First-principles data

At the r²SCAN level, Ni2PdPt (space group Pmmm, orthorhombic) shows an atomic volume of 13.0 Å3/atom.
According to r²SCAN, MgGa2GeO6 (space group P21/c) has an atomic volume of 10.7 Å3/atom.
According to r2SCAN+rVV10, amorphous Al50Si30Y20 oxide (remark: a learned potential made the glass; this method failed its lab check; its conductivities tend to be low) has a κAF(300 K) of 0.932 W/(m K) and a coefficient of thermal diffusivity at 300 K of 0.436 mm²/s.
According to r2SCAN+rVV10 and r2SCAN, Ag2CdSiTe4 (space group I-42m) has an effective longitudinal optical phonon frequency of 19 meV.
According to rSCAN, krypton (space group Fm-3m, cubic) (at 2 GPa) has a CBM effective mass of 0.41 m_e. In experiments on Kr (solid, Fm-3m) at ambient pressure, the electron mass is 0.5 m_e (from Wannier series of methyl iodide impurity, impurity absorption spectra).
According to PBEsol, PdPt3Ge4 (space group Pm, monoclinic) has a bulk modulus B0 of 161 GPa.
According to r²SCAN, a (0001)-oriented surface of CaCu2Al (space group R-3m, rhombohedral) has a surface energy γ of 0.93 J/m^2.
According to r2SCAN with HSE06 band edges, Vac_O in Ba3SrSb2O9 (space group P-1, triclinic) (site 2i at 0.05 0.56 0.23, in the growth that favours it most) (remark: further charges may be stable) has an energy of formation for net charge +2 with the electron chemical potential at the VBM of -4.64 eV, an energy of formation for net charge +1 with the electron chemical potential at the VBM of -1.45 eV and an energy of formation for net charge 0 with the electron chemical potential at the VBM of 1.05 eV.